Simulation summary

At the r2SCAN+rVV10 level, AgAlTeS (space group I2_12_12_1, No. 24) shows a n(Ag 4d) per atom summed over filled states of 9.9, an Ag 4d-band center vs. VBM (occupied states) of -3.46 eV, a n(Al 3p) per atom summed over filled states of 1.7, a n(Te 5s) per atom summed over filled states of 1.7, a Te 5s-band center vs. VBM (occupied states) of -11.15 eV and a n(Te 5p) per atom summed over filled states of 4.6. At the r2SCAN+rVV10 level, CuGaF6 (space group C2/m, No. 12) shows a n(Cu 3d) per atom summed over filled states of 8.7, a Cu 3d-band center vs. VBM (occupied states) of -3.06 eV, a n(Ga 4s) per atom summed over filled states of 0.4, a Ga 4s-band center vs. VBM (occupied states) of -5.33 eV, a n(Ga 4p) per atom summed over filled states of 0.5 and a Ga 4p-band center vs. VBM (occupied states) of -3.21 eV. According to r2SCAN+rVV10, Rb2NiVS4 (space group Fddd, No. 70) has a n(Rb 4p) per atom summed over filled states of 6.0, a Rb 4p-band center vs. VBM (occupied states) of -11.15 eV, a n(Ni 3d) per atom summed over filled states of 8.6, a Ni 3d-band center vs. VBM (occupied states) of -2.14 eV, a n(V 3d) per atom summed over filled states of 3.8 and a V 3d-band center vs. VBM (occupied states) of -3.03 eV. According to r2SCAN meta-GGA, SrCa2F7 (space group C2/m) has a n(F 2p) per atom summed over filled states of 5.7 and a F 2p-band center vs. VBM (occupied states) of -1.29 eV. At the r2SCAN+U level, vergasovaite (Cu3MoO5(SO4)) shows a n(Cu 3d) per atom summed over filled states of 9.2, a Cu 3d-band center vs. VBM (occupied states) of -3.18 eV, a n(Mo 4d) per atom summed over filled states of 3.4, a Mo 4d-band center vs. VBM (occupied states) of -4.13 eV, a n(S 3p) per atom summed over filled states of 1.2 and a S 3p-band center vs. VBM (occupied states) of -6.90 eV. According to r2SCAN+rVV10, Ba2Ag2TeSe2 (space group C2/m) has a n(Te 5p) per atom summed over filled states of 5.2, a Te 5p-band center vs. VBM (occupied states) of -1.49 eV, a n(Se 4p) per atom summed over filled states of 5.3 and a Se 4p-band center vs. VBM (occupied states) of -1.97 eV. At the r2SCAN+U level, Pr2NiO4 (space group I4/mmm) shows a n(Pr 5d) per atom summed over filled states of 1.3, a Pr 5d-band center vs. VBM (occupied states) of -3.70 eV, a n(Ni 3d) per atom summed over filled states of 8.2, a Ni 3d-band center vs. VBM (occupied states) of -2.90 eV, a n(O 2p) per atom summed over filled states of 5.0 and an O 2p-band center vs. VBM (occupied states) of -3.25 eV. At the r2SCAN+rVV10 level, CsAg2I2Br (space group P2_1/m, No. 11) shows a n(Cs 5p) per atom summed over filled states of 6.0, a Cs 5p-band center vs. VBM (occupied states) of -7.58 eV, a n(Ag 4d) per atom summed over filled states of 9.9, an Ag 4d-band center vs. VBM (occupied states) of -2.99 eV, a n(I 5p) per atom summed over filled states of 5.5 and an I 5p-band center vs. VBM (occupied states) of -1.86 eV. At the r2SCAN meta-GGA level, Ti2Nb4Ge3C3 (space group C2/c, No. 15) shows a n(Ti 3d) per atom summed over filled states of 2.9, a mean energy of the filled titanium 3d states measured from the Fermi level of -2.74 eV, a n(Nb 4d) per atom summed over filled states of 4.1, a mean energy of the filled niobium 4d states measured from the Fermi level of -3.35 eV, a n(Ge 4s) per atom summed over filled states of 1.4 and a mean energy of the filled germanium 4s states measured from the Fermi level of -8.96 eV. According to r2SCAN+U, Cs2LiCoO4 (space group Fddd) has a n(Cs 5p) per atom summed over filled states of 5.9, a Cs 5p-band center vs. VBM (occupied states) of -7.24 eV, a n(Co 3d) per atom summed over filled states of 6.7, a Co 3d-band center vs. VBM (occupied states) of -4.86 eV, a n(O 2p) per atom summed over filled states of 5.0 and an O 2p-band center vs. VBM (occupied states) of -1.94 eV. According to r2SCAN meta-GGA, MgAuZnGa (space group R3m, No. 160) has a n(Ga 4p) per atom summed over filled states of 3.3 and a mean energy of the filled gallium 4p states measured from the Fermi level of -3.25 eV. According to r2SCAN+rVV10, Bi2AuSe2 (space group P2_1/m, No. 11) has a n(Bi 6s) per atom summed over filled states of 1.9, a mean energy of the filled bismuth 6s states measured from the Fermi level of -10.89 eV, a n(Bi 6p) per atom summed over filled states of 2.6, a n(Au 5d) per atom summed over filled states of 9.7, a mean energy of the filled gold 5d states measured from the Fermi level of -4.44 eV and a n(Se 4p) per atom summed over filled states of 4.6. At the r2SCAN meta-GGA level, LiBaGaN2 (space group C2/m, No. 12) shows a n(N 2p) per atom summed over filled states of 4.5 and a N 2p-band center vs. VBM (occupied states) of -1.76 eV. According to r2SCAN meta-GGA, Nb2Ni5Te6 (space group P-1, No. 2) has a n(Te 5p) per atom summed over filled states of 4.3 and a mean energy of the filled tellurium 5p states measured from the Fermi level of -3.63 eV. According to r2SCAN meta-GGA, BaPd2Ga2 (space group C2/c) has a n(Ba 5p) per atom summed over filled states of 6.0, a mean energy of the filled barium 5p states measured from the Fermi level of -13.78 eV, a n(Pd 4d) per atom summed over filled states of 9.4, a mean energy of the filled palladium 4d states measured from the Fermi level of -3.33 eV, a n(Ga 4s) per atom summed over filled states of 1.3 and a mean energy of the filled gallium 4s states measured from the Fermi level of -6.45 eV. At the r2SCAN meta-GGA level, KIn3Cr2O8(OH)6 (space group R-3m, No. 166) shows a n(Cr 3d) per atom summed over filled states of 3.9, a Cr 3d-band center vs. VBM (occupied states) of -3.61 eV, a n(O 2p) per atom summed over filled states of 4.8, an O 2p-band center vs. VBM (occupied states) of -2.22 eV, a n(H 1s) per atom summed over filled states of 0.3 and a H 1s-band center vs. VBM (occupied states) of -5.23 eV. At the r2SCAN meta-GGA level, HfTi2Sn (space group Cmcm, No. 63) shows a n(Sn 5p) per atom summed over filled states of 3.2 and a mean energy of the filled tin 5p states measured from the Fermi level of -3.05 eV. According to r2SCAN meta-GGA, Mg2Cu3Ga2 (space group C2/m) has a n(Cu 3d) per atom summed over filled states of 9.8, a mean energy of the filled copper 3d states measured from the Fermi level of -3.38 eV, a n(Ga 4s) per atom summed over filled states of 1.4, a mean energy of the filled gallium 4s states measured from the Fermi level of -6.83 eV, a n(Ga 4p) per atom summed over filled states of 3.2 and a mean energy of the filled gallium 4p states measured from the Fermi level of -3.19 eV. According to r2SCAN meta-GGA, CsIn(SO4)2 (space group P-3, No. 147) has a n(S 3p) per atom summed over filled states of 1.2, a S 3p-band center vs. VBM (occupied states) of -5.86 eV, a n(O 2p) per atom summed over filled states of 4.9 and an O 2p-band center vs. VBM (occupied states) of -2.59 eV. At the r2SCAN+rVV10 level, Sr3Ir2Sb3 (space group Cmcm, No. 63) shows a n(Ir 5d) per atom summed over filled states of 8.4, a mean energy of the filled iridium 5d states measured from the Fermi level of -2.38 eV, a n(Sb 5s) per atom summed over filled states of 1.7, a mean energy of the filled antimony 5s states measured from the Fermi level of -9.74 eV, a n(Sb 5p) per atom summed over filled states of 3.9 and a mean energy of the filled antimony 5p states measured from the Fermi level of -3.12 eV. According to r2SCAN meta-GGA, YMgSn (space group I4/mmm, No. 139) has a n(Y 4d) per atom summed over filled states of 2.2, a mean energy of the filled yttrium 4d states measured from the Fermi level of -1.73 eV, a n(Sn 5s) per atom summed over filled states of 1.5, a mean energy of the filled tin 5s states measured from the Fermi level of -7.49 eV, a n(Sn 5p) per atom summed over filled states of 3.6 and a mean energy of the filled tin 5p states measured from the Fermi level of -2.12 eV. At the r2SCAN meta-GGA level, YTiSb (space group P4/nmm) shows a n(Sb 5p) per atom summed over filled states of 3.8 and a mean energy of the filled antimony 5p states measured from the Fermi level of -3.47 eV. At the r2SCAN meta-GGA level, Pd2Pt8Zn (space group C2/m, No. 12) shows a n(Pd 4d) per atom summed over filled states of 9.3, a mean energy of the filled palladium 4d states measured from the Fermi level of -2.78 eV, a n(Pt 5d) per atom summed over filled states of 9.0, a mean energy of the filled platinum 5d states measured from the Fermi level of -3.32 eV, a n(Zn 3d) per atom summed over filled states of 10 and a mean energy of the filled zinc 3d states measured from the Fermi level of -7.20 eV. According to r2SCAN meta-GGA, TiVRuAl (space group F-43m, No. 216) has a n(Ti 3d) per atom summed over filled states of 2.8, a mean energy of the filled titanium 3d states measured from the Fermi level of -1.64 eV, a n(V 3d) per atom summed over filled states of 3.9, a mean energy of the filled vanadium 3d states measured from the Fermi level of -1.29 eV, a n(Ru 4d) per atom summed over filled states of 7.5 and a mean energy of the filled ruthenium 4d states measured from the Fermi level of -2.14 eV.